Simulation summary

Compound & Symmetry & Method & Result \\
\hline
Y3GaO & Pm-3m & r2SCAN & conventional cell volume (5 atoms) 103.0 Å³ \\
Cu3Au-type ScPt3 & - & r2SCAN & conventional cell volume 62.96 Å³; number of atoms in the cell 4 \\
Ta5Ru3 & P4/mmm & r2SCAN & conventional cell volume 130.3 Å³; number of atoms in the cell 8 \\
SrPtAs & P6_3/mmc & r2SCAN & conventional cell volume (6 atoms) 142.1 Å³; volume per atom 23.68 Å³ \\
SrHfP2O8 & P-3m1 & PET-OMat-S (machine-learned potential) & conventional cell volume 172.7 Å³; number of formula units Z 1 \\
CaPtH4 & Immm & r2SCAN & conventional cell volume (Z = 2) 129.7 Å³ \\
Fe5Co6Ge & Immm & r2SCAN & conventional cell volume (24 atoms) 276.8 Å³ \\
Li3AgB4C4 & P2/m & PBE & conventional cell volume (Z = 1) 100.9 Å³ \\